DFT results

1. Mn1 Mo1 Se4 (space group Cm, No. 8): r²SCAN+SOC orbital moments (spins along b, Mn) 0.021 μB, orbital moments (spins along b, Mo) -0.018 μB, orbital moments (spins along [−0.40 0 1], Mn) 0.030 μB, orbital moments (spins along [−0.40 0 1], Mo) -0.019 μB